Computed values

When PtBiH (space group P-6m2) is calculated with r2SCAN+rVV10, the magnetic moment is 0.00 μ_B/atom.
When CeNiZn (space group P-62m) is calculated with r²SCAN, the magnetic moment is 0.15 μ_B/atom.